First-principles data

Task: estimate the DFT-r2SCAN result for L12 Ti3Hg.
Answer: shear modulus μ 41.2 GPa, Young's modulus of elasticity 110 GPa, Poisson's ratio ν 0.34, mass per unit volume 7.94 g/cm³, K 115 GPa and universal anisotropy factor AU 5.3

Task: estimate the DFT-r2SCAN result for triclinic GdRuO4 (P-1) (T/K = 600).
Answer: median heat-carrier MFP 13 nm, median group velocity of heat-carrying phonons 2.7 km s⁻¹ and median phonon scattering time for heat-carrying modes 4.1 ps

Task: estimate the rVV10 result for C2HgN2 (I-42d) (at 1 GPa).
Answer: softest optical mode frequency at q = 0 (negative if unstable) 40.56 1/cm

Q: What does DFT-r2SCAN give for hexagonal LaAg2 (P6/mmm)?
A: The lanthanum electric field gradient (Vzz) is 5.98 ×10²¹ V/m², the EFG asymmetry parameter η at the La site is 0.00, the La quadrupolar coupling magnitude is 29.8 MHz, the frequency of the uppermost La NQR line is 6.38 MHz, the silver electric field gradient (Vzz) is 10.8 ×10²¹ V/m² and the EFG asymmetry parameter η at the Ag site is 0.00.

Task: estimate the DFT-r2SCAN result for V4Zn2CN (P-3m1).
Answer: stiffness coefficient c11 348 GPa, stiffness coefficient c12 81.9 GPa, stiffness coefficient c13 98.4 GPa, stiffness coefficient c33 287 GPa, stiffness coefficient c44 113 GPa and stiffness coefficient c14 0.7 GPa

Task: estimate the r2SCAN+rVV10 result for monoclinic Ca2SnBi6 (C2/m).
Answer: calcium electric field gradient (Vzz) -0.48 ×10²¹ V/m², EFG asymmetry parameter η at the Ca site 0.61, Ca quadrupolar coupling magnitude 0.473 MHz, frequency of the uppermost Ca NQR line 0.097 MHz, tin electric field gradient (Vzz) 16.9 ×10²¹ V/m² and EFG asymmetry parameter η at the Sn site 0.94

Q: What does DFT-r2SCAN give for tetragonal TiTa3Mn4 (P4/mmm)?
A: The volume-specific absorption cross-section σ_abs/V of a small sphere in H₂O (400–700 nm) is 6.8 μm²/μm³ and the volume-specific absorption cross-section σ_abs/V of a small sphere in H₂O (700–1350 nm) is 3.3 μm²/μm³.

Task: estimate the DFT-PBEsol result for tetragonal ordered Sn0.25Ge0.75 (I-42d).
Answer: softest optical mode frequency at q = 0 (negative if unstable) 56.83 1/cm

Q: What does DFT-r2SCAN give for rhombohedral PbTiO3 (PTO) (R-3c) (remark: has imaginary modes)?
A: The clamped-ion dielectric permittivity ε(∞) is 7.59, the index of refraction (n) is 2.76, the optical birefringence is 0.007, the reflectivity below the band gap is 0.219, the electronic polarizability αe is 9.99 Å³ per formula unit and the frequency of the highest polar LO mode is 668 1/cm.
In experiments on PbTiO3 (P4mm), the electronic permittivity is 6.25. In experiments on PbTiO3 (tetragonal, P4mm), the refractive index is 2.75 (at 589 nm).

Q: What does DFT-r2SCAN give for Ca2Cu3 (Cmce)?
A: The bulk modulus B0 is 57 GPa.

Task: estimate the DFT-r2SCAN result for cubic Nb6NiRh (Pm-3).
Answer: net magnetic moment μ 0.00 μB/atom

Task: estimate the DFT-PBEsol result for tetragonal TiAgAl2 (P4mm).
Answer: ΔEf -0.13 eV atom⁻¹